[HSE12s] Pd4In3 (R-3), +2.25% uniaxial strain along [1-100]: calculated Eg = 0.00 eV
[r2SCAN+D3(BJ)] trigonal Ga7AlTe2Se6 (P3m1), pressurized to 2 GPa: calculated Eg = 0.88 eV
[hybrid DFT (HSE06)] Cu2NiSiSe4 (Fmm2): calculated Eg = 0.98 eV
[hybrid DFT (HSE06)] tetragonal Cs2PdCl2F4 (I4/mmm): calculated Eg = 2.93 eV
[HISS] orthorhombic Ge4SSe2Te (Cmmm): calculated Eg = 0.22 eV
[HISS] NaCl-type LiBr, r2SCAN-optimized structure: calculated Eg = 6.78 eV; vs measured: band gap = 7.6 eV (rock salt, mostly low-temperature values)
[HSEsol] tetragonal Ta2NbWGe2Si6 (I4mm): calculated Eg = 0.00 eV
[optB86b-vdW] monoclinic Mg2ZnO3 (C2/c): calculated Eg = 2.77 eV
[hybrid DFT (HSE06)] maricite-type AgMnVO4: calculated Eg = 3.16 eV
[hybrid DFT (HSE06)] trigonal MgHg2STe2 (P3m1): calculated Eg = 0.67 eV
[MN12-SX] rhombohedral InGa4P3As2 (R3m): calculated Eg = 1.39 eV
[PBEsol+D3] tetragonal Mg2SnSiN4 (I-42m), pressurized to 4.5 GPa: calculated Eg = 1.57 eV
[r2SCAN+U+rVV10] rhombohedral Rb3K3NiBr8 (R-3m): calculated Eg = 3.05 eV
[hybrid DFT (HSE06)] rhombohedral LuBiO3 (R-3): calculated Eg = 3.70 eV
[hybrid DFT (HSE06)] tetragonal ScRhZn2 (I4/mmm): calculated Eg = 0.00 eV
[DFT (r2SCAN)] trigonal BiPt2O6 (P-31m): calculated Eg = 0.00 eV